Simulation summary

DFT-r2SCAN gives AlHf3Zr2 [No. 65] a magnitude of the Al quadrupole coupling constant of 2.41 MHz and a highest nuclear quadrupole resonance frequency of aluminum of 0.706 MHz.
DFT-r2SCAN gives Ba2GeSn3Zn4 [No. 115] a magnitude of the Ge quadrupole coupling constant of 67.1 MHz and a highest nuclear quadrupole resonance frequency of germanium of 11.2 MHz.
DFT-r2SCAN predicts that Co4Ge2La [No. 136] has a magnitude of the Co quadrupole coupling constant of 24.6 MHz, a highest nuclear quadrupole resonance frequency of cobalt of 4.84 MHz, an electric field gradient Vzz at Ge of -2.01 ×10²¹ V/m², a Ge quadrupolar asymmetry parameter ηQ of 0.71, a magnitude of the Ge quadrupole coupling constant of 9.53 MHz and a highest nuclear quadrupole resonance frequency of germanium of 1.52 MHz.
r²SCAN+U gives Ca2InMoO6 [No. 14] a magnitude of the In quadrupole coupling constant of 142 MHz, a highest nuclear quadrupole resonance frequency of indium of 23.4 MHz, an electric field gradient Vzz at Mo of 6.15 ×10²¹ V/m², a Mo quadrupolar asymmetry parameter ηQ of 0.31, a magnitude of the Mo quadrupole coupling constant of 3.27 MHz and a highest nuclear quadrupole resonance frequency of molybdenum of 0.965 MHz.
DFT-r2SCAN predicts that Ba2MgReN4 [P21/m] has a magnitude of the Re quadrupole coupling constant of 185 MHz and a highest nuclear quadrupole resonance frequency of rhenium of 51.5 MHz.
r²SCAN+rVV10 predicts that KLaCdBr6 [P-31c] has a magnitude of the Br quadrupole coupling constant of 83.9 MHz and a highest nuclear quadrupole resonance frequency of bromine of 48.0 MHz.
r²SCAN+rVV10 predicts that CsNaTe3Zr [No. 63] has a magnitude of the Na quadrupole coupling constant of 0.563 MHz, a highest nuclear quadrupole resonance frequency of sodium of 0.282 MHz, an electric field gradient Vzz at Zr of 3.11 ×10²¹ V/m², a Zr quadrupolar asymmetry parameter ηQ of 0.69, a magnitude of the Zr quadrupole coupling constant of 13.2 MHz and a highest nuclear quadrupole resonance frequency of zirconium of 3.68 MHz.
DFT-r2SCAN predicts that CuTa2Zn [No. 99] has a magnitude of the Zn quadrupole coupling constant of 5.92 MHz and a highest nuclear quadrupole resonance frequency of zinc of 1.78 MHz.